Calculated properties

Task: estimate the DFT-r2SCAN result for TiMnPd2 (space group I4/mmm).
Answer: permittivity at 633 nm (ε1) 5.2 and permittivity at 633 nm (ε2) 21

Task: estimate the DFT-r2SCAN result for copper platinum selenide (CuPtSe4) (space group P2/m).
Answer: permittivity at 633 nm (ε1) 5.8 and permittivity at 633 nm (ε2) 17

Task: estimate the DFT-r2SCAN result for Sc4Rh3Al16 intermetallic (space group P4/mmm).
Answer: permittivity at 633 nm (ε1) 2.1 and permittivity at 633 nm (ε2) 24

Task: estimate the DFT-r2SCAN result for Mg4Pd2In5 (space group P2/m).
Answer: permittivity at 633 nm (ε1) -28 and permittivity at 633 nm (ε2) 19

Q: What does r2SCAN+rVV10 give for strontium zinc arsenide (Sr2ZnAs) (space group Amm2)?
A: The permittivity at 633 nm (ε1) is 13 and the permittivity at 633 nm (ε2) is 10.

Q: What does DFT-r2SCAN give for Zr4C2AsS (space group P-6m2)?
A: The permittivity at 633 nm (ε1) is 2.2 and the permittivity at 633 nm (ε2) is 13.

Task: estimate the DFT-r2SCAN result for PuIn3 intermetallic (space group Pm-3m).
Answer: permittivity at 633 nm (ε1) -14 and permittivity at 633 nm (ε2) 31

Task: estimate the DFT-r2SCAN result for BaMg9Al3 (space group C2/m).
Answer: permittivity at 633 nm (ε1) -24 and permittivity at 633 nm (ε2) 22

Q: What does DFT-r2SCAN give for calcium gallium germanide (Ca3GaGe3) (space group Imm2)?
A: The permittivity at 633 nm (ε1) is 8.1 and the permittivity at 633 nm (ε2) is 7.9.

Task: estimate the DFT-r2SCAN result for Sc4CCl5 (space group C2/m).
Answer: permittivity at 633 nm (ε1) 5.7 and permittivity at 633 nm (ε2) 7.1

Task: estimate the DFT-r2SCAN result for YAu2 intermetallic (space group I4/mmm).
Answer: permittivity at 633 nm (ε1) 0.52 and permittivity at 633 nm (ε2) 21

Q: What does DFT-r2SCAN give for SrCu3Ga (space group Imma)?
A: The permittivity at 633 nm (ε1) is -11 and the permittivity at 633 nm (ε2) is 10.

Task: estimate the DFT-r2SCAN result for V3Cu2 intermetallic (space group I4/mmm).
Answer: permittivity at 633 nm (ε1) 4.1 and permittivity at 633 nm (ε2) 29

Task: estimate the DFT-r2SCAN result for FePdAgAu (space group P4mm).
Answer: permittivity at 633 nm (ε1) -7.8 and permittivity at 633 nm (ε2) 18

Task: estimate the DFT-r2SCAN result for barium iridium silver germanide (BaIrAgGe) (space group P4/nmm).
Answer: permittivity at 633 nm (ε1) -1.3 and permittivity at 633 nm (ε2) 15

Task: estimate the DFT-r2SCAN result for La2NiIr3Ga4 (space group P-4m2).
Answer: permittivity at 633 nm (ε1) 0.85 and permittivity at 633 nm (ε2) 18